When LaYRhPd (Amm2) is calculated with DFT-r2SCAN, the σ_abs/V for a small spherical nanoparticle in water at λ = 400–700 nm is 17 μm²/μm³ and the σ_abs/V for a small spherical nanoparticle in water at λ = 700–1350 nm is 5.4 μm²/μm³.

When AuSc₄GeC₂ (P6̄m2) is calculated with DFT-r2SCAN, the σ_abs/V for a small spherical nanoparticle in water at λ = 400–700 nm is 17 μm²/μm³ and the σ_abs/V for a small spherical nanoparticle in water at λ = 700–1350 nm is 5.6 μm²/μm³.

We ran DFT-r2SCAN on AlTa₂ZrC₂ (P6₃/mmc) and found that its σ_abs/V for a small spherical nanoparticle in water at λ = 400–700 nm is 12 μm²/μm³ and its σ_abs/V for a small spherical nanoparticle in water at λ = 700–1350 nm is 4.4 μm²/μm³.

We ran r²SCAN+rVV10 on LaBaS₂ (R3̄m) and found that its σ_abs/V for a small spherical nanoparticle in water at λ = 400–700 nm is 9.9 μm²/μm³ and its σ_abs/V for a small spherical nanoparticle in water at λ = 700–1350 nm is 36 μm²/μm³.

We ran DFT-r2SCAN on ScGe (Immm) and found that its σ_abs/V for a small spherical nanoparticle in water at λ = 400–700 nm is 14 μm²/μm³ and its σ_abs/V for a small spherical nanoparticle in water at λ = 700–1350 nm is 6.1 μm²/μm³.

We ran DFT-r2SCAN on AuRhBa₃ (P2₁/m) and found that its σ_abs/V for a small spherical nanoparticle in water at λ = 400–700 nm is 24 μm²/μm³ and its σ_abs/V for a small spherical nanoparticle in water at λ = 700–1350 nm is 9.2 μm²/μm³.

When MoTi₃B₄ (Pm) is calculated with DFT-r2SCAN, the σ_abs/V for a small spherical nanoparticle in water at λ = 400–700 nm is 12 μm²/μm³ and the σ_abs/V for a small spherical nanoparticle in water at λ = 700–1350 nm is 4.8 μm²/μm³.

When AuTlS₂ (P4/mbm) is calculated with r²SCAN+rVV10, the σ_abs/V for a small spherical nanoparticle in water at λ = 400–700 nm is 7.8 μm²/μm³ and the σ_abs/V for a small spherical nanoparticle in water at λ = 700–1350 nm is 1.2 μm²/μm³.

We ran DFT-r2SCAN on AlNiPd₂ (I4/mmm) and found that its σ_abs/V for a small spherical nanoparticle in water at λ = 400–700 nm is 18 μm²/μm³ and its σ_abs/V for a small spherical nanoparticle in water at λ = 700–1350 nm is 4.6 μm²/μm³.

We ran DFT-r2SCAN on Al₁₂Cu₅La₂ (R3̄m) and found that its σ_abs/V for a small spherical nanoparticle in water at λ = 400–700 nm is 11 μm²/μm³ and its σ_abs/V for a small spherical nanoparticle in water at λ = 700–1350 nm is 3.0 μm²/μm³.

We ran DFT-r2SCAN on AgIr₃Sc₄ (P4/mmm) and found that its σ_abs/V for a small spherical nanoparticle in water at λ = 400–700 nm is 22 μm²/μm³ and its σ_abs/V for a small spherical nanoparticle in water at λ = 700–1350 nm is 4.4 μm²/μm³.

We ran DFT-r2SCAN on Mo₂AsP (Imm2) and found that its σ_abs/V for a small spherical nanoparticle in water at λ = 400–700 nm is 12 μm²/μm³ and its σ_abs/V for a small spherical nanoparticle in water at λ = 700–1350 nm is 5.7 μm²/μm³.

When η-Ni₂Nb₃Si is calculated with DFT-r2SCAN, the σ_abs/V for a small spherical nanoparticle in water at λ = 400–700 nm is 12 μm²/μm³ and the σ_abs/V for a small spherical nanoparticle in water at λ = 700–1350 nm is 4.3 μm²/μm³.

We ran DFT-r2SCAN on Pt₂PrB₂C (I4/mmm) and found that its σ_abs/V for a small spherical nanoparticle in water at λ = 400–700 nm is 15 μm²/μm³ and its σ_abs/V for a small spherical nanoparticle in water at λ = 700–1350 nm is 9.7 μm²/μm³.

We ran DFT-r2SCAN on Zr₄CO (Pnc2) and found that its σ_abs/V for a small spherical nanoparticle in water at λ = 400–700 nm is 16 μm²/μm³ and its σ_abs/V for a small spherical nanoparticle in water at λ = 700–1350 nm is 6.6 μm²/μm³.

We ran DFT-r2SCAN on NiCaH₃ (Pm3̄m) and found that its σ_abs/V for a small spherical nanoparticle in water at λ = 400–700 nm is 24 μm²/μm³ and its σ_abs/V for a small spherical nanoparticle in water at λ = 700–1350 nm is 30 μm²/μm³.

When CuHf₂P (P2₁/m) is calculated with DFT-r2SCAN, the σ_abs/V for a small spherical nanoparticle in water at λ = 400–700 nm is 14 μm²/μm³ and the σ_abs/V for a small spherical nanoparticle in water at λ = 700–1350 nm is 7.7 μm²/μm³.

We ran DFT-r2SCAN on ZnNi₉Cr₂ (P4/mmm) and found that its σ_abs/V for a small spherical nanoparticle in water at λ = 400–700 nm is 11 μm²/μm³ and its σ_abs/V for a small spherical nanoparticle in water at λ = 700–1350 nm is 2.9 μm²/μm³.

We ran DFT-r2SCAN on Au4Zn3Ga (I4/mmm) and found that its σ_abs/V for a small spherical nanoparticle in water at λ = 400–700 nm is 12 μm²/μm³ and its σ_abs/V for a small spherical nanoparticle in water at λ = 700–1350 nm is 2.4 μm²/μm³.

We ran DFT-r2SCAN on ZnSc6Se3S2 (C2/m) and found that its σ_abs/V for a small spherical nanoparticle in water at λ = 400–700 nm is 29 μm²/μm³ and its σ_abs/V for a small spherical nanoparticle in water at λ = 700–1350 nm is 8.3 μm²/μm³.

When Zn₃PtBa (Imma) is calculated with DFT-r2SCAN, the σ_abs/V for a small spherical nanoparticle in water at λ = 400–700 nm is 20 μm²/μm³ and the σ_abs/V for a small spherical nanoparticle in water at λ = 700–1350 nm is 8.8 μm²/μm³.

When Zn₈Au₂Ag₃ (R3̄m) is calculated with DFT-r2SCAN, the σ_abs/V for a small spherical nanoparticle in water at λ = 400–700 nm is 12 μm²/μm³ and the σ_abs/V for a small spherical nanoparticle in water at λ = 700–1350 nm is 3.4 μm²/μm³.

When CaMgIrGe2 (I-4m2) is calculated with DFT-r2SCAN, the σ_abs/V for a small spherical nanoparticle in water at λ = 400–700 nm is 19 μm²/μm³ and the σ_abs/V for a small spherical nanoparticle in water at λ = 700–1350 nm is 8.8 μm²/μm³.

When CaSn2As2 (R-3m) is calculated with r²SCAN+rVV10, the σ_abs/V for a small spherical nanoparticle in water at λ = 400–700 nm is 5.8 μm²/μm³ and the σ_abs/V for a small spherical nanoparticle in water at λ = 700–1350 nm is 2.3 μm²/μm³.